DFT results

Calculations on HfSi6 in Pmma with r2SCAN yield a theoretical density of 4.66 g/cc, an energy above the convex hull of competing phases of 236 meV atom⁻¹, an atomisation energy per atom of 4.92 eV atom⁻¹ and a total density of states (TDOS) at EF of 0.28 per eV per atom.